Computed values

With r2SCAN+rVV10 shifted to the HSE06 gap, we obtain for KCeCuTe3 (Cmcm) a calculated onset above band gap of 0.36 eV, an onset of direct absorption at 10 per μm of 1.74 eV, a direct absorption at 589 nm of 38 per μm and an efficiency of an ideal solar cell 0.5 μm thick by direct absorption of 22.8 %. Calculations on HfZr5N6 (P-62m) with PET-OMat-S (machine-learned potential) yield a formation energy of -1.55 eV/atom.